We ran EAM (force field) on TiTa3Co8 (P3m1) and found that its volume of the conventional unit cell (12 atoms) is 156.2 Å³.
When CO2 (C2/m) is calculated with SevenNet-0 (machine-learned potential), the volume of the conventional unit cell is 757.2 Å³ and the number of atoms in the cell is 72.